First-principles data

With r2SCAN, we obtain for MgCaBa3 in Pm-3m, no. 221 a magnetic moment per atom of 0.07 μB per atom.

With r2SCAN, we obtain for PdNi2Ti3 in P4/mmm, no. 123 a magnetic moment per atom of 0.00 μB per atom.